Simulation summary

| Formula | Space group | Functional | Reflectance (λ = 450 nm) [%] | Reflectance (λ = 550 nm) [%] | Reflectance (λ = 633 nm) [%] | Reflectance (λ = 650 nm) [%] |
|---|---|---|---|---|---|---|
| YZrB4 | P6/mmm | r2SCAN | 44 | 43 | 39 | 38 |
| BaSn6Bi2 | C2/m | r²SCAN+rVV10 | 66 | 66 | 66 | 66 |
| Ti3PdC2 | P63/mmc | r2SCAN | 43 | 51 | 54 | 53 |
| Zr6GaBi | Pm-3 | r2SCAN | 50 | 57 | 57 | 57 |
| BaAu2ZnGa | I-4m2 | r2SCAN | 65 | 62 | 66 | 65 |
| Ca2RuSi2 | C2/m | r2SCAN | 46 | 43 | 43 | 44 |
| Rh4Cu15Au | P4/mmm | r2SCAN | 59 | 63 | 64 | 65 |
| TiMnRhPt | F-43m | r2SCAN | 50 | 52 | 48 | 49 |
| Ag2SnSe2 | R-3m | r2SCAN | 48 | 45 | 43 | 42 |
| Y2HfNbN4 | P2/m | r2SCAN | 23 | 57 | 68 | 69 |
| Y2IrSn | P4/mmm | r2SCAN | 50 | 49 | 55 | 56 |
| SrCaZnSi3 | Fmmm | r2SCAN | 46 | 30 | 28 | 28 |
| Ti8ON4 | P-4m2 | r2SCAN | 52 | 55 | 57 | 58 |
| Ga6Al | P4/nbm | r2SCAN | 85 | 85 | 85 | 85 |
| Ca2MgSn8 | P4/mmm | r2SCAN | 78 | 80 | 80 | 80 |
| SrMgZrPt2 | I-4m2 | r2SCAN | 38 | 38 | 48 | 48 |
| AgBi3O6 | Cmc21 | r2SCAN | 21 | 16 | 22 | 21 |
| La4Ir3Ga | Pmm2 | r2SCAN | 55 | 56 | 56 | 56 |
| Ag5Au6 | C2/m | r2SCAN | 48 | 72 | 85 | 86 |
| Ca2Pt4Zn3 | Cmce | r2SCAN | 54 | 57 | 59 | 60 |
| Hf2Nb2Pd | I4/mmm | r2SCAN | 57 | 58 | 60 | 60 |
| SrRu2BP | I4mm | r2SCAN | 37 | 39 | 38 | 37 |
| CsCo2As2 | I4/mmm | r2SCAN | 37 | 38 | 47 | 48 |
| Ti2TeS3 | Pm | r²SCAN+rVV10 | 34 | 37 | 40 | 42 |